r2SCAN run on BaCu2Zn5 (Immm) finished: density of electronic states at ε_F = 0.49 per eV per atom
r2SCAN+DMFT at 600 K with a fixed double counting run on Cd3Co4LiMn8S16 (P-4m2), double counting: fixed, kelvin: 600 finished: relative DMFT spectral weight of the magnetic ions at the poorer gap edge (taken as 0 for no gap or a gap set by a wide band) = 0.00 %
r2SCAN+rVV10 run on Sc2GeSe4 (Fd-3m) finished: shear modulus G = 8.4 GPa, Young modulus = 24.1 GPa, Poisson's ratio ν = 0.43, ρ_calc = 4.46 g/cm3, modulus of hydrostatic compression = 56.7 GPa, universal anisotropy = 0.00
r2SCAN run on Sr3La2Bi2Sc2O7 (I4/mmm) finished: net magnetization = 0.00 Bohr magnetons per atom